Simulation summary

SOGGA run on LiFeO3 (R-3) finished: total magnetic moment per atom = 0.00 μB/atom
r²SCAN run on MnFe3P2 (Pm) finished: total magnetic moment per atom = 1.36 μB/atom